DFT results

1. amorphous Si60P30Al10 oxide: r2SCAN+rVV10 (remark: a learned potential made the glass) density 2.31 g/cm³